We ran r²SCAN on orthorhombic Cu3S2Se2V (Cmm2) (300 K) and found that its percentage ratio of third-order to harmonic forces under classical thermal sampling is 20, its 100 × τ_4ph⁻¹/τ_total⁻¹ for heat-carrying modes is 13 and its Wigner coherence term as a percentage of total κL is 0.00.